tetragonal AuBiCu2Se4 (No. 121); SevenNet-0 (machine-learned potential); unit cell volume: 406.8 Å³; number of atoms in the cell: 16
trigonal S3Se3Ti2Zr (No. 156); optB88-vdW; unit cell volume (9 atoms): 199.7 Å³
orthorhombic GeSi3 (No. 31); PBEsol; volume of the unit cell: 165.1 Å³; number of formula units Z: 2
monoclinic lanthanum cobaltite (No. 15); r2SCAN+U; unit cell volume (Z = 8): 458.4 Å³
cubic KO6OsSrTc (No. 216); r2SCAN; cell volume V (40 atoms): 485.2 Å³
monoclinic Al4GaInN6 (No. 8); PET-OMAD-S+D3(BJ) (machine-learned potential); unit-cell volume (24 atoms): 268.3 Å³
KNaTl2I4 (P2/m); r2SCAN; conventional cell volume: 333.6 Å³; number of atoms in the cell: 8
orthorhombic mercury(I) chloride (No. 63); r2SCAN+rVV10; cell volume V (16 atoms): 422.2 Å³
monoclinic Cl6GaTl5 (No. 12); r2SCAN+rVV10; unit-cell volume: 748.8 Å³; number of atoms in the cell: 24
tetragonal tin (No. 96); SCAN+rVV10; unit cell volume (12 atoms): 363.3 Å³
monoclinic tellurium (No. 12); PBE (remark: doubtful: it relaxed to a cell whose proportions differ from the given one's by over 8%); volume of the unit cell: 197.6 Å³; number of atoms in the cell: 6
TaMo2C2 (P63/mmc); r2SCAN; cell volume V (10 atoms): 120.8 Å³; volume per atom: 12.08 Å³